FrFe(SeO₄)₂ (R3̄, no. 148) was studied in r²SCAN+U, where its hull distance equals 0.0 meV atom⁻¹, its density equals 4.56 g/cm³ and its formation energy E_f calculated with spin–orbit coupling (SOC) equals -1.232 eV per atom.